Calculated properties

| Formula | Symmetry | Case | Functional | Calculated band gap [eV] |
|---|---|---|---|---|
| Li4FeTeO6 | C2 | - | r²SCAN+U | 1.91 |
| triclinic Al2 Ca1 Mg2 Se6 | P1 | - | DD-r²SCANH | 3.71 |
| Cs2SrSnGeSe4 | Cm | - | ωB97X | 5.31 |
| hexagonal B2 Ce1 Ni3 | P6/mmm | - | DFT-PBEsol | 0.00 |
| trigonal Ag2 Hf1 S6 Ti2 | P3̄1m | - | DFT-HSE06 | 0.73 |
| orthorhombic Ba4 O12 Sc3 Tc1 | Cmmm | - | DFT-HSE06 | 1.58 |
| orthorhombic Co3 Ga1 | Cmcm | ferromagnetic configuration | DFT-PBEsol | 0.00 |
| antifluorite disodium telluride | - | structure relaxed with r2SCAN+rVV10 | GLLB-SC | 4.55 |
| La2Au2SnSi | P3m1 | - | DFT-HSE06 | 0.00 |
| Ga6N2P3As | P3m1 | +2% biaxial strain in the (0001) plane | r²SCAN+rVV10+SOC | 0.00 |
| tetragonal Al1 Mn3 Ta2 | P4/mmm | - | DFT (LDA) | 0.00 |
| monoclinic Mo3 S7 | Cm | - | r²SCAN+rVV10 | 1.14 |